Computed values

1. AsBrCl₆Cu (P1, #1): r2SCAN+U+rVV10 total magnetic moment per formula unit 0.00 μB
2. Cs₄F₂O (Cmmm, #65): r2SCAN+rVV10 total magnetic moment per formula unit 0.00 μB
3. BaO₈Ta₄ (P-6m2, #187): r²SCAN (remark: the magnetic order is undecided) total magnetic moment per formula unit 0.61 μB
4. Co₆IrNi₂Pt (Pm, #6): PBEsol (remark: another spin order may be lower) total magnetic moment per formula unit 12.16 μB
5. F₆MgNiRb (Imma, #74): r2SCAN+U total magnetic moment per formula unit 0.00 μB
6. ScRhAs (Pnma): r²SCAN total magnetic moment per formula unit 0.00 μB
7. Li6V5O12 (P1): r2SCAN+U total magnetic moment per formula unit 7.00 μB
8. CoF₆Ti (Fm-3m, #225): HSE06 (remark: another spin order may be lower) total magnetic moment per formula unit 3.00 μB